Simulation summary

Formula; Space group; Method; Density of states at the Fermi level [per eV per atom]
Y₁₁Rh₄Zn₉; Cmmm; r2SCAN; 0.55
Pd₂PtCd; Cmmm; r2SCAN; 0.62
La5Ir2Ge; I4/mcm; r2SCAN; 0.84
Mg2ZrZn; Pmmm; r2SCAN; 0.46
NiPd₂Ag; P4/mmm; r2SCAN; 0.61
Sr₄Ca₄Co₇FeO₂₄; Cm; r2SCAN+U; 0.097
TiNiPtGa; F-43m; r2SCAN; 0.78
MnPd₆Sb₂; C2/m; r2SCAN; 0.40
Ba₄Cu₃Au; Pmm2; r2SCAN; 0.71
CrIr3; P63/mmc; r2SCAN; 0.66
SrCuGa; P2₁3; r2SCAN; 0.24
Y₃Ni₄Si₄; Immm; r2SCAN; 0.61
Zr₂Zn₂GaAl; P6̄m2; r2SCAN; 0.35
La₂Co₃As₄; P4̄m2; r2SCAN; 0.41
ZnGa₈Al₅; I4̄; r2SCAN; 0.35
Hf5TiC6; C2/m; r2SCAN; 0.12